First-principles data

We ran DFT-PBE on Sr2RuH6 (Fm-3m) and found that its unit cell volume (36 atoms) is 443.2 Å³.
When monoclinic Ba2BiSbO6 is calculated with MACE-MPA-0 (machine-learned potential), the unit cell volume (Z = 2) is 326.3 Å³.
We ran DFT-PBE on Ir2PtNiSi4 (Pm) and found that its unit cell volume is 114.4 Å³ and its number of atoms in the cell is 8.
We ran MACE-MPA-0 (machine-learned potential) on Mg2PtSn (P4/mmm) and found that its unit cell volume (Z = 1) is 78.27 Å³ and its volume per atom is 19.57 Å³.
When NbCu2Zn3 (P4/mmm) is calculated with hybrid DFT (HSE06), the unit cell volume is 83.81 Å³ and the number of atoms in the cell is 6.
We ran HSEsol on CsNa2Ba2H7 (I4/mmm) and found that its unit cell volume (24 atoms) is 438.2 Å³ and its volume per atom is 18.26 Å³.
When Ca2Cu2SbAs (Imma) is calculated with OFR2, the unit cell volume is 496.1 Å³ and the number of atoms in the cell is 24.
We ran SCAN on D023 ZrAl3 and found that its unit cell volume (Z = 4) is 274.9 Å³ and its volume per atom is 17.18 Å³.
We ran optB88-vdW on HfIr (P4/mmm) and found that its unit cell volume (2 atoms) is 34.86 Å³ and its volume per atom is 17.43 Å³.
We ran DFT (r2SCAN) on K8LiTe (P3m1) and found that its unit cell volume is 633.2 Å³ and its number of formula units Z is 1.
When Co3Ga (Fm-3m) is calculated with optB86b-vdW (remark: doubtful), the unit cell volume (Z = 4) is 176.0 Å³.
When LiAgBa2F6 (Fm-3m) is calculated with DFT-PBE, the unit cell volume (Z = 4) is 617.1 Å³.
When Ir3Ge (Pm-3m) is calculated with HISS, the unit cell volume (Z = 1) is 55.82 Å³ and the volume per atom is 13.95 Å³.
We ran hybrid DFT (HSE06) on Mn3NiAs (P-4m2) and found that its unit cell volume (Z = 1) is 101.4 Å³.
When ordered CdSe0.375Te0.625 (Pm) is calculated with MACE-MPA-0+D3(BJ) (machine-learned potential), the unit cell volume (16 atoms) is 522.6 Å³ and the volume per atom is 32.66 Å³.
When InAsS (Pnma) is calculated with rev-vdW-DF2, the unit cell volume (12 atoms) is 299.2 Å³.
When ilmenite-type ZnGeO3 (R-3) is calculated with DFT-PBEsol, the unit cell volume (hexagonal axes) is 298.1 Å³, the number of formula units Z is 6 and the volume per atom is 9.938 Å³.
When KTlBr4 (I4_1/a) is calculated with r²SCAN+rVV10, the unit cell volume is 833.5 Å³, the number of atoms in the cell is 24 and the volume per atom is 34.73 Å³.
We ran BEEF-vdW on YNi2B2 (Fddd) and found that its unit cell volume is 500.5 Å³, its number of atoms in the cell is 40 and its volume per atom is 12.51 Å³.
When MgZrPdCd (F-43m) is calculated with DFT (r2SCAN), the unit cell volume is 301.2 Å³ and the number of atoms in the cell is 16.
When Bi12HfO20 (I23) is calculated with DFT (r2SCAN), the unit cell volume (66 atoms) is 1081 Å³ and the volume per atom is 16.38 Å³.
We ran PET-OMAD-S (machine-learned potential) on Mg4SSeTe2 (P3m1) and found that its unit cell volume is 228.4 Å³, its number of atoms in the cell is 8 and its volume per atom is 28.55 Å³.
We ran DFT (r2SCAN) on FePt6Al (P4/mmm) and found that its unit cell volume is 117.5 Å³ and its number of formula units Z is 1.
When Ti2W (Cmcm) is calculated with MACE-MPA-0 (machine-learned potential), the unit cell volume is 194.1 Å³ and the number of atoms in the cell is 12.